Calculations on BiCl in C2/m, #12 with r2SCAN+rVV10 yield a volume of the unit cell (Z = 8) of 498.7 Å³ and a volume per atom of 31.17 Å³. With r2SCAN+rVV10, we obtain for Th3TlC in Pm-3m a volume of the unit cell (Z = 1) of 130.6 Å³ and a volume per atom of 26.12 Å³. Calculations on InNb3O6 in Immm with r2SCAN yield a volume of the unit cell (40 atoms) of 503.6 Å³ and a volume per atom of 12.59 Å³. With PBE, we obtain for TaNbC in Cm, #8 a volume of the unit cell of 84.42 Å³ and a number of atoms in the cell of 6. With r2SCAN, we obtain for Pr2Cd6O8(O2) in C2/m, #12 a volume of the unit cell of 2203 Å³ and a number of formula units Z of 8. Calculations on MgCdSeTe in R3m, #160 with r2SCAN yield a volume of the unit cell (hexagonal axes) of 369.0 Å³ and a number of formula units Z of 3. Calculations on La8P2Te4SeS in C2/m, #12 with BEEF-vdW yield a volume of the unit cell of 990.6 Å³ and a number of formula units Z of 2. With r2SCAN, we obtain for SrZnGa in P63/mmc, #194 a volume of the unit cell (Z = 2) of 151.1 Å³. Calculations on B2 RuZr with PET-OMAD-S (machine-learned potential) yield a volume of the unit cell of 33.68 Å³ and a number of atoms in the cell of 2. With PBEsol, we obtain for Cd3ZnSeTe3 in Cm, #8 a volume of the unit cell of 495.3 Å³ and a number of atoms in the cell of 16. Calculations on Nb5Bi in Cmmm, #65 with r2SCAN yield a volume of the unit cell of 228.2 Å³ and a number of formula units Z of 2. With LDA, we obtain for CuSbF2I2 in P4mm, #99 a volume of the unit cell of 130.1 Å³ and a number of atoms in the cell of 6. Calculations on Mn2VCl6 in P-31m with r2SCAN+U yield a volume of the unit cell (9 atoms) of 196.6 Å³. With r2SCAN+rVV10, we obtain for Ge3N2O3 in Cmcm, #63 a volume of the unit cell (32 atoms) of 337.8 Å³. Calculations on SnSO in P21212, #18 with SCAN+rVV10 yield a volume of the unit cell of 223.2 Å³ and a number of atoms in the cell of 12. Calculations on ZrSiC2 in Pmm2, #25 with MACE-MPA-0 (machine-learned potential) yield a volume of the unit cell (4 atoms) of 48.13 Å³. With PBE, we obtain for Co2Al9 in P21/c, #14 a volume of the unit cell (22 atoms) of 331.9 Å³. Calculations on Zr3SiO8 in P2/m, #10 with PBEsol yield a volume of the unit cell of 138.3 Å³ and a number of atoms in the cell of 12. Calculations on Mg2CdS3 in Fdd2, #43 with r2SCAN+rVV10 yield a volume of the unit cell of 2228 Å³ and a number of atoms in the cell of 96. With r2SCAN+rVV10, we obtain for LiSrGaAl2N4 in P42/m, #84 a volume of the unit cell of 418.7 Å³, a number of atoms in the cell of 36 and a volume per atom of 11.63 Å³. Calculations on W2SeS2Te in Cm, #8 with rVV10 yield a volume of the unit cell of 512.2 Å³ and a number of atoms in the cell of 24. With r2SCAN, we obtain for BaThF6 in Pm-3, #200 a volume of the unit cell of 103.0 Å³, a number of formula units Z of 1 and a volume per atom of 12.87 Å³. With r2SCAN, we obtain for FeCo2Ir6 in P-31m, #162 (remark: not the ground state) a volume of the unit cell (Z = 1) of 120.4 Å³. Calculations on Co4Al3Si in R3, #146 with HSE06 yield a volume of the unit cell (hexagonal axes, 24 atoms) of 271.5 Å³. Calculations on Ba2Zn3CdO6 in C2, #5 with r2SCAN yield a volume of the unit cell of 336.4 Å³ and a number of atoms in the cell of 24. With r2SCAN, we obtain for Li3NbO8 in I-42m, #121 a volume of the unit cell (Z = 2) of 252.5 Å³. Calculations on hcp Cu with LDA yield a volume of the unit cell of 21.96 Å³ and a number of atoms in the cell of 2. Calculations on zinc blende SnC with PBEsol+D3(BJ) yield a volume of the unit cell (Z = 4) of 124.5 Å³ and a volume per atom of 15.57 Å³. Calculations on Si3CO8 in P1, #1 with MACE-MPA-0 (machine-learned potential) yield a volume of the unit cell (12 atoms) of 176.5 Å³ and a volume per atom of 14.70 Å³. With PET-OMat-S (machine-learned potential), we obtain for FeNi2Co2Pt4 in Cm, #8 a volume of the unit cell (18 atoms) of 238.0 Å³. With optB88-vdW, we obtain for NbWTe4 in P-6m2, #187 a volume of the unit cell of 168.0 Å³, a number of atoms in the cell of 6 and a volume per atom of 28.00 Å³. Calculations on C12H10P2Te2 in P1 with r2SCAN+D3(BJ) yield a volume of the unit cell of 345.9 Å³ and a number of formula units Z of 1.